TaS2H in R3m was studied in r²SCAN+D3(BJ), where its unit cell volume (hexagonal axes) equals 180.2 Å³ and its number of atoms in the cell equals 12.
Within r²SCAN, TiCrB3 in Cmcm is found to have a unit cell volume of 170.8 Å³ and a number of formula units Z of 4.
LiPt4Au2Cd in Pmmm was studied in GGA-PBE, where its unit cell volume (8 atoms) equals 131.2 Å³ and its volume per atom equals 16.40 Å³.
LiCuRu2O6 in Immm was studied in r²SCAN, where its unit cell volume equals 399.2 Å³ and its number of formula units Z equals 4.
MgTiCo4 in F-43m was studied in r²SCAN, where its unit cell volume (Z = 4) equals 306.0 Å³.
AgNiPd3Sn in R3m was studied in GGA-PBEsol, where its unit cell volume (hexagonal axes) equals 283.6 Å³, its number of formula units Z equals 3 and its volume per atom equals 15.76 Å³.
SnSi3 in P-4m2 was studied in GGA-PBEsol, where its unit cell volume equals 92.99 Å³ and its number of formula units Z equals 1.
Ta2MoOs in Fm-3m was studied in r²SCAN, where its unit cell volume equals 259.4 Å³ and its number of formula units Z equals 4.
NaIn2 in I4/mmm was studied in r²SCAN, where its unit cell volume equals 156.1 Å³ and its number of formula units Z equals 2.
Within PBE+U, CaPrMn2O6 in Pmn2_1 is found to have a unit cell volume (20 atoms) of 231.6 Å³.
Within LDA, Ti2GeSi3 in Aem2 is found to have a unit cell volume of 338.7 Å³ and a number of atoms in the cell of 24.
KCoIr2Te8 in P-1 was studied in r²SCAN, where its unit cell volume equals 701.5 Å³ and its number of formula units Z equals 2.
BeMnSeS in Pmm2 was studied in LDA (remark: not the ground state), where its unit cell volume equals 72.32 Å³, its number of formula units Z equals 1 and its volume per atom equals 18.08 Å³.
BaMg2AgGe in I4mm was studied in GGA-PBEsol, where its unit cell volume equals 248.1 Å³ and its number of formula units Z equals 2.
Within r²SCAN+U, o-TbMnO3 is found to have a unit cell volume of 228.8 Å³ and a number of formula units Z of 4.
Zn2GeO4 in R-3 was studied in LDA, where its unit cell volume (hexagonal axes) equals 1613 Å³ and its number of atoms in the cell equals 126.